Task: estimate the r²SCAN result for Pd3Zn4 (space group Immm).
Answer: ħω_p 6.62 eV, root mean square (RMS) electron velocity on the Fermi surface 9.60 ×10⁵ m/s, product of resistivity and mean free path 11.3 ×10⁻¹⁶ Ω m², minimum plasma energy ħω_p 5.62 eV, maximum plasma frequency 7.86 eV and resistivity–mean free path product along the best axis 8.35 ×10⁻¹⁶ Ω m²

Task: estimate the r²SCAN result for Ti6MnGa3 (space group P21/m, #11).
Answer: average Ti Bader charge 0.91 e, average Mn Bader charge -1.56 e and average Ga Bader charge -1.30 e

Task: estimate the r2SCAN with HSE06 band edges result for the AlN(10-10)/Pt3Si interface (remark: this method failed its lab check).
Answer: n-type SBH 2.60 eV and p-type SBH 3.01 eV

Task: estimate the r2SCAN+rVV10 result for the PtGeSe(100)/AuBr(001) interface, coincidence cell 2.
Answer: work per unit area to separate the interface into two free surfaces 0.316 J/m^2, shortest interatomic distance across the interface 3.29 Å and dipole-induced potential shift at the interface 0.197 eV

Q: What does HSE give for Mg substituting for Al next to N substituting for O in alpha-Al2O3 (remark: Mg_Al–N_O(-2) is lower with its parts further apart)?
A: The net magnetic moment of the defect with charge -2 is 0 Bohr magnetons.

Task: estimate the GGA-PBEsol result for InTaO4 (space group C2/m, #12).
Answer: lowest zone-centre optic mode frequency (negative when imaginary) 67.54 cm-1, direction-averaged lattice contribution to the thermal conductivity at 300 K 6.280 W/mK and directionally averaged lattice thermal conductivity at 300 K without isotope scattering 6.284 W/mK

Task: estimate the r2SCAN with the coupling to phonons result for Ba4Nb4O11 (space group P4/mmm, #123).
Answer: r2SCAN Sommerfeld coefficient 12.03 mJ/(mol K²)

Q: What does r2SCAN+rVV10 give for Pb2NiN2 (space group Fmmm)?
A: The E_f is 0.55 eV per atom.

Task: estimate the r2SCAN+rVV10 result for NH4BF4 (space group Pnma).
Answer: elastic stiffness constant C11 32.9 GPa, elastic stiffness constant C12 27.0 GPa, elastic stiffness constant C13 14.0 GPa, elastic stiffness constant C22 36.8 GPa, elastic stiffness constant C23 15.0 GPa and elastic stiffness constant C33 45.9 GPa

Q: What does r2SCAN+rVV10 with independent particles and HSE06's gap, at 589 nm give for Mg2Zn3O8H8Br6 (space group P-1, #2)?
A: The birefringence Δn at 589 nm for a photon energy below the direct gap is 2.446 and the refractive index at 589 nm (for photon energies below the direct gap) is 2.76.

Q: What does GGA-PBEsol give for Ag5F4I (space group I4/m) (+1.5% biaxial strain in the (001) plane)?
A: The cell volume per atom is 17.0 Å3/atom.

Q: What does r2SCANh give for UW4Te11O48 (space group P-1)?
A: The computed fundamental gap including spin–orbit effects is 3.15 eV, the ρ is 6.82 g/cm3 and the energy above the convex hull of competing phases is 20 meV/atom.